Simulation summary

According to GFN1-xTB (tight binding), AlGaP2 (P-4m2) has a unit cell volume (4 atoms) of 87.79 Å³.
According to PBEsol, Zr₂RuVN₄ (P3m1) has a unit cell volume of 84.09 Å³ and a number of formula units Z of 1.
At the LDA level, InGaAl₃Sb₅ (Imm2) shows a unit cell volume of 585.3 Å³ and a number of formula units Z of 2.
According to r²SCAN, MgAl₂S₄ (I4̄) has a unit cell volume of 310.0 Å³ and a number of formula units Z of 2.